Nb4MoGaAl2 in I4/mcm, spin-orbit: if heavy; r2SCAN with the coupling to phonons; Sommerfeld constant from r2SCAN with any spin-orbit coupling correction included 29.41 mJ/(mol K²)
Nb4C3S2 in P-3m1, spin-orbit: if heavy; r2SCAN with the coupling to phonons; Sommerfeld constant from r2SCAN with any spin-orbit coupling correction included 5.62 mJ/(mol K²)
GaTi3N2 in P63/mmc; r2SCAN with the coupling to phonons; Sommerfeld constant from r2SCAN with any spin-orbit coupling correction included 12.27 mJ/(mol K²)